crystal & symmetry & theory & result \\
\hline
InRh2Si & Pnma, orthorhombic & r2SCAN & conventional cell volume 246.6 Å³; number of formula units Z 4; volume per atom 15.41 Å³ \\
AlRh2Ta & P4/mmm, tetragonal & PET-MAD-S 1.6 (machine-learned potential) & conventional cell volume (Z = 1) 58.06 Å³; volume per atom 14.51 Å³ \\
Y3Ba4F17 & R-3, rhombohedral & r2SCAN & conventional cell volume (hexagonal axes, 144 atoms) 2144 Å³ \\
HfZnO3 & R3c, rhombohedral & SevenNet-l3i5 (machine-learned potential) & conventional cell volume (hexagonal axes, Z = 6) 356.6 Å³ \\
ZnLaO2 & P4/mmm, tetragonal & PBEsol & conventional cell volume 54.19 Å³; number of atoms in the cell 4; volume per atom 13.55 Å³ \\
Pb4SnS4Se & R3m, rhombohedral & PBE+rVV10L & conventional cell volume (hexagonal axes) 797.2 Å³; number of atoms in the cell 30 \\
Bi2O3 & P-421c & r2SCAN & conventional cell volume (20 atoms) 346.8 Å³ \\
NiI3 & R-3, rhombohedral & r²SCAN+rVV10 & conventional cell volume (hexagonal axes) 757.8 Å³; number of formula units Z 6 \\
HfNi14Ga & P4/mmm & r2SCAN & conventional cell volume 179.5 Å³; number of atoms in the cell 16 \\
ScYCS & P-3m1, trigonal & HSE06 & conventional cell volume 137.0 Å³; number of atoms in the cell 8; volume per atom 17.13 Å³ \\
Rh3MgSr3 & Cmcm, orthorhombic & r2SCAN & conventional cell volume 690.5 Å³; number of atoms in the cell 28 \\
Na2KCsTe2 & P2_1/m, monoclinic & r2SCAN & conventional cell volume 455.6 Å³; number of formula units Z 2 \\